NdNbO4 [I4_1/a] | GGA-PBEsol | cell volume 311.0 Å³ | number of atoms in the cell 24 | volume per atom 12.96 Å³